Computed values

Within HSE06 + SOC, La2AgP2O (C2/m) is found to have an intrinsic conductivity per unit relaxation time (σ/τ) along the best-conducting principal axis at T = 300 K of 6.2e-05 ×10¹⁸ per Ω m s, an intrinsic conductivity per unit relaxation time (σ/τ) along the best-conducting principal axis at T = 600 K of 0.041 ×10¹⁸ per Ω m s, an intrinsic conductivity per unit relaxation time (σ/τ) along the best-conducting principal axis at T = 900 K of 0.46 ×10¹⁸ per Ω m s, an undoped electrical conductivity normalised by relaxation time τ (second principal axis, 300 K) of 6e-05 ×10¹⁸ per Ω m s, an undoped electrical conductivity normalised by relaxation time τ (second principal axis, 600 K) of 0.035 ×10¹⁸ per Ω m s and an undoped electrical conductivity normalised by relaxation time τ (second principal axis, 900 K) of 0.34 ×10¹⁸ per Ω m s.
Within HSE06 + SOC, holes in Au3NbTe2Se2 (Cmm2) is found to have a maximum power factor per unit relaxation time (PF/τ) for Seebeck magnitudes ≥ 100 μV/K at 300 K of 2.2 ×10¹⁰ W/(m K² s) and a maximum power factor per unit relaxation time (PF/τ) for Seebeck magnitudes ≥ 100 μV/K at 600 K of 17 ×10¹⁰ W/(m K² s).